First-principles data

When Na2BaS2 (space group I4/mmm) is calculated with rSCAN (remark: doubtful), the mean electron mass is 0.60 electron masses.

When anti-CdI2-type Ti2O (space group P-3m1) (+0.5% uniaxial strain along [0001]) is calculated with r²SCAN, the volume is 12.2 Å³ per atom.

We ran PBEsol+DMFT on CuMn4Pt3 (space group I4/mmm, #139) (at a pressure of 15 GPa) and found that its largest lasting moment of a d shell in the paramagnet is 3.168 μB and its largest instantaneous moment of a d shell is 3.423 μB.

We ran r2SCAN+rVV10 on AlGeSe3 (space group P-31m, #162) (at 600 kelvin) and found that its cubic forces at classical thermal displacements percent of harmonic is 23, its four phonon percent of heat carrying phonons scattering is 6 and its tunnelling percent of conductivity is 7.

We ran r2SCAN+rVV10 on C20H30Cl2MnN8O4 (space group P-1, #2) and found that its nearest neighbours (Mn–N) is 2.17 Å.

When a GaAsSb (Sb content 81.25%)/AlAs heterostructure, (001) orientation, at the in-plane lattice constant of In0.375Ga0.625As is calculated with HSE06 + SOC, the electron barrier from the first layer into the second is -0.205 eV, the hole barrier from the first layer into the second is 1.28 eV, the calculated first layer's gap is 0.679 eV and the calculated second layer's gap is 1.75 eV.

When migration of the helium interstitial in wurtzite zinc monoxide (neutral charge state) is calculated with RPA+ on HSE06's orbitals (remark: this method missed its lab check), the migration barrier (along [0 0 1]) is 0.98 eV.

When holes in BaCa2(AsO4)2 (space group R-3) is calculated with r2SCAN + SOC (remark: The holes are so heavy that they may hop rather than move in bands, which the calculation assumes), the Seebeck coefficient at 900 K (doping 1e+18 per cm³) is 901 μV/K, the Seebeck coefficient at 900 K (doping 1e+19 per cm³) is 703 μV/K, the Seebeck coefficient at 900 K (doping 1e+20 per cm³) is 504 μV/K and the Seebeck coefficient at 900 K (doping 1e+21 per cm³) is 306 μV/K.

When Mg2CdZn3Te6 (space group P3m1) is calculated with MACE-MPA-0+D3(BJ) (machine-learned potential), the volume is 31.3 Å³ per atom.

When a film of Rh (111) on rock salt-structured NbN (001) is calculated with r2SCAN+rVV10, the work of separation is 3.61 J/m², the work of adhesion (at most twice the metal's surface energy) is 3.61 J/m², the contact angle is 69 degrees and the spacing is 2.15 Å.

When zinc-blende GaP (space group F-43m) (at 600 K) is calculated with r²SCAN, the cubic forces at classical thermal displacements percent of harmonic is 22, the four phonon percent of heat carrying phonons scattering is 27 and the tunnelling percent of conductivity is 1.

We ran r2SCAN with HSE06 band edges on F on Se's site in Cu3NbSe2S2 (space group Cmm2) (in the growth that favours it most) and found that its formation energy with Fermi level at valence band top (charge +1) is 0.76 eV, its formation energy with Fermi level at valence band top (charge 0) is 2.27 eV and its formation energy with Fermi level at valence band top (charge -1) is 4.53 eV.